DFT results

Within r2SCAN meta-GGA, Si on Al's site next to Si on Al's site in zinc-blende AlAs (space group F-43m) is found to have an Eb (> 0 is attractive) for Si(Al)^{•} + Si(Al)^{•} -> (Si(Al)-Si(Al))^{••} of -0.35 eV.
Mg1 Na2 Pu1 S4 (space group P2/m, No. 10) was studied in r2SCAN meta-GGA, where its magnitude of the spin contribution to the plutonium magnetic moment in the presence of SOC equals 3.75 Bohr magnetons.
Within r2SCAN meta-GGA, Ag2 Ba2 Ga1 (space group C2/m, No. 12) is found to have an elastic constant C11 of 40.8 GPa, an elastic constant C12 of 22.8 GPa, an elastic constant C13 of 20.2 GPa, an elastic constant C22 of 48.6 GPa, an elastic constant C23 of 21.3 GPa and an elastic constant C33 of 41.4 GPa.
Mg1 Y1 Zn3 (space group Cmcm, No. 63) was studied in r2SCAN meta-GGA, where its volume-normalized absorption cross section of a small nanosphere in water (400–700 nm) equals 19 μm²/μm³ and its volume-normalized absorption cross section of a small nanosphere in water (700–1350 nm) equals 4.1 μm²/μm³.
Within r2SCAN meta-GGA, Au2 Ba1 La1 (space group P4/mmm, No. 123) is found to have a spectral position of the reflectivity minimum of 420 nm and a reflectance at the dip of 21 %.
Within r²SCAN+rVV10 with HSE06 band edges, the SiGe(110)/RbI(100) heterointerface is found to have a valence band step from RbI to SiGe of 1.69 eV and a conduction band step from RbI to SiGe of -1.90 eV.
Within r2SCAN meta-GGA, Al2 Fe1 Mn1 (space group I4/mmm, No. 139) is found to have an avg. Bader vol. (Mn) of 14.7 Å3, an avg. Bader vol. (Fe) of 16.6 Å3 and an avg. Bader vol. (Al) of 11.1 Å3.
As3 Rh4 Si1 (space group Pm, No. 6) was studied in r2SCAN meta-GGA, where its E_form equals -0.62 eV atom⁻¹.